First-principles data

Formula, Space group, Functional, Result
Mg3SbN, Pm-3m, HSE06, volume of the conventional unit cell (5 atoms) 81.75 Å³; volume per atom 16.35 Å³
Mo6BaKTe6, P-6, r2SCAN+SOC, volume of the conventional unit cell (Z = 1) 375.2 Å³; volume per atom 26.80 Å³
Mo2IrB2, Pnnm, PBE, volume of the conventional unit cell 226.6 Å³; number of atoms in the cell 20
BaMgSi, Pnma, rMS-RPBEl, volume of the conventional unit cell 340.5 Å³; number of atoms in the cell 12
GaAu2, Pnma, HSE06, volume of the conventional unit cell (Z = 4) 206.2 Å³
CuMnO2, C2/m, "r2SCAN+U, at 300 K with vibrations", volume of the conventional unit cell (8 atoms) 93.60 Å³; volume per atom 11.70 Å³
TmPm2K3Te6, C2/m, r2SCAN+rVV10, volume of the conventional unit cell 855.1 Å³; number of atoms in the cell 24; volume per atom 35.63 Å³
Au5ZrP, P4/mmm, PBEsol, volume of the conventional unit cell (7 atoms) 126.9 Å³